Simulation summary

At the DFT-PBEsol level, a neutral Pt-on-Al antisite in MgPt6Al (P4/mmm) (32-atom cell) shows a density of states within about 0.4 eV of the Fermi level of 0.797 states/eV per atom. At the DFT-r2SCAN level, orthorhombic MoSnTi2 (Cmcm) shows a reflectance (450 nm) of 52 %, a reflectance (550 nm) of 54 %, a reflectance (633 nm) of 53 % and a reflectance (650 nm) of 52 %. At the r²SCAN+rVV10 level, cubic BiHgKSr (F-43m) shows a volume of 33.5 Å³ per atom. At the r²SCAN with HSE06 band edges level, a missing B atom in rhombohedral B6Ba6O18SrZr (R-3) (remark: further charges may be stable) shows a zero phonon line (hole capture at charge -2) of 2.99 eV. At the DFT-r2SCAN level, tetragonal CaRh4Zn8 (I4/mmm) shows a reflectance (450 nm) of 43 %, a reflectance (550 nm) of 47 %, a reflectance (633 nm) of 54 % and a reflectance (650 nm) of 55 %. At the r²SCAN+U shifted to the HSE06 gap level, TlNiTeO6 (P42nm) shows a calculated onset above band gap of 0.06 eV, an onset of direct absorption at 10 per μm of 1.35 eV, a direct absorption at 589 nm of 45 per μm and an efficiency of an ideal solar cell 0.5 μm thick by direct absorption of 30.8 %. According to DFT-PBEsol, monoclinic BiCdPb3 (P21/m) (using the In3CdBi cell parameters) has a density of states within about 0.2 eV of the Fermi level of 0.486 states/eV per atom, a shear modulus (Hill average) of 14.93 GPa, a Young's modulus (Hill average) of 42.04 GPa, a Poisson's ratio (Hill average) of 0.408, a longitudinal speed of sound in a polycrystal of 2.826 km/s and a transverse speed of sound in a polycrystal of 1.114 km/s. At the r²SCAN with spin–orbit coupling level, rhombohedral BrF2K (R-3m) shows a valence spin splitting of 0.00 meV, a valence spin splitting coefficient α of 0.00 eV Å, a conduction spin splitting of 0.00 meV and a conduction spin splitting coefficient α of 0.00 eV Å. At the DFT-r2SCAN level, hexagonal CaOSeZn (P63mc) shows an energy above hull of 24 meV/atom, a cohesive energy of 4.24 eV/atom and a density of 4.45 g/cm³. According to r²SCAN+D4, tetragonal Hf3PoTeTi (P4mm) has a density of 10.25 g/cm³, an energy above competing phases of 22 meV/atom and a states at Fermi level of 0.55 per eV per atom. At the r²SCAN+rVV10 level, rhombohedral La3Rb4S8Sb (R-3m) shows an energy above hull of 25 meV/atom, a cohesive energy of 4.55 eV/atom, a density of 3.99 g/cm³ and a formation energy with spin-orbit coupling of -1.835 eV/atom. At the r²SCAN+rVV10 level, Ag2MnAlSe4 (I-4) shows a site moments (Mn) of 4.04 μB and a site moments (Se) of -0.06 μB. According to DFT-r2SCAN, tetragonal SbTi3 (I4/mcm) has a field gradient Vzz (Sb) of -12.7 ×10²¹ V/m², a field gradient's asymmetry (Sb) of 0.88, a quadrupole coupling size (Sb) of 166 MHz and a highest NQR line (Sb) of 44.8 MHz. According to r²SCAN+rVV10, triclinic C14H16N2O5S (P-1) has an energy of formation of -0.31 eV per atom. According to DFT-r2SCAN, hexagonal YZn5 (P63/mmc) has an energy of formation of -0.33 eV per atom. At the DFT-HSE06 level, TiTa4Mo (F-43m) shows a calculated band gap of 0.00 eV.